DFT results

[CHGNet 0.3.0 (machine-learned potential)] BaCoO₆PbU in No. 216 (remark: doubtful: the cell and its end members may not have kept one structure): enthalpy of mixing ΔH_mix from the Fm3̄m end members Ba₂UCoO₆ and Pb₂UCoO₆ = -2.665 meV atom⁻¹